DFT results

CrMn<sub>2</sub>Pd (Fm-3m, cubic)
functional: DFT-PBEsol
remark: doubtful
cell volume V: 210.0 Å³
number of formula units Z: 4

Ga<sub>3</sub>Al<sub>2</sub>As<sub>2</sub>P<sub>3</sub> (Cm, monoclinic)
functional: PBE+D3(BJ)
conventional cell volume: 429.5 Å³
number of formula units Z: 2

WHfSi2 (Imm2)
functional: DFT-r2SCAN
unit cell volume: 129.1 Å³
number of atoms in the cell: 8

cubic BaZrO3 (Pm-3m)
functional: DFT-PBEsol
unit cell volume (5 atoms): 73.16 Å³
volume per atom: 14.63 Å³

KAgSbCl<sub>6</sub> (C2, monoclinic)
functional: DFT (LDA)
remark: doubtful: it relaxed to a cell whose proportions differ from the given one's by over 8%
cell volume V (Z = 2): 492.5 Å³

RbCuTiN<sub>2</sub> (P-4m2, tetragonal)
functional: MACE-MPA-0 (machine-learned potential)
unit cell volume: 85.65 Å³
number of atoms in the cell: 5
volume per atom: 17.13 Å³

Sr<sub>2</sub>Pt<sub>4</sub>Zn<sub>3</sub>Si (P-4m2, tetragonal)
functional: DFT-r2SCAN
unit cell volume: 191.8 Å³
number of formula units Z: 1
volume per atom: 19.18 Å³

Rh5Pt (P4/mmm)
functional: DFT-r2SCAN
cell volume: 83.88 Å³
number of formula units Z: 1

Sc<sub>2</sub>V (P-6m2, hexagonal)
functional: SevenNet-0 (machine-learned potential)
unit cell volume: 61.01 Å³
number of atoms in the cell: 3
volume per atom: 20.34 Å³

ScPd<sub>4</sub>ZnGa<sub>2</sub> (P4/mmm, tetragonal)
functional: DFT-r2SCAN
cell volume V: 120.5 Å³
number of atoms in the cell: 8

Ge<sub>3</sub>Si (P3m1, trigonal)
functional: DFT-PBEsol
cell volume: 177.1 Å³
number of formula units Z: 2

rock-salt hafnium(III) nitride
functional: DFT-HSE06
cell volume (Z = 4): 92.37 Å³
volume per atom: 11.55 Å³

ZrVC (R3m, rhombohedral)
functional: DFT-PBEsol
volume of the conventional unit cell (hexagonal axes, Z = 3): 121.6 Å³

AsBi<sub>3</sub> (Cm, monoclinic)
functional: optB88-vdW
cell volume (8 atoms): 266.2 Å³

GaAl<sub>3</sub>As<sub>2</sub>P<sub>2</sub> (Pm, monoclinic)
functional: DFT-r2SCAN
volume of the conventional unit cell: 172.7 Å³
number of formula units Z: 1

w-BN (P63mc)
functional: DFT (LDA)
conventional cell volume (Z = 2): 23.09 Å³
volume per atom: 5.771 Å³

C26H16N6 (P-1)
functional: r²SCAN+rVV10
cell volume (48 atoms): 502.6 Å³

AlWOF<sub>5</sub> (I4/m, tetragonal)
functional: r²SCAN+U
cell volume V (32 atoms): 424.0 Å³

Sn<sub>2</sub>Si (P3m1, trigonal)
functional: DFT-PBEsol
unit cell volume (6 atoms): 176.3 Å³

C40 vanadium digermanide (P6<sub>4</sub>22, hexagonal)
functional: DFT-r2SCAN
unit cell volume: 129.7 Å³
number of formula units Z: 3

CaHOF (R3m, rhombohedral)
functional: optB88-vdW
unit cell volume (hexagonal axes): 166.3 Å³
number of formula units Z: 3

Ag2Te (Im-3m)
functional: DFT-PBE
cell volume V (36 atoms): 3309 Å³

Ca<sub>2</sub>Sn<sub>5</sub>Te<sub>8</sub> (P4/mmm, tetragonal)
functional: DFT-r2SCAN
unit cell volume (15 atoms): 496.1 Å³
volume per atom: 33.07 Å³

Ga<sub>2</sub>BP<sub>3</sub> (Cm, monoclinic)
functional: PET-OMat-S (machine-learned potential)
volume of the unit cell (24 atoms): 418.7 Å³
volume per atom: 17.45 Å³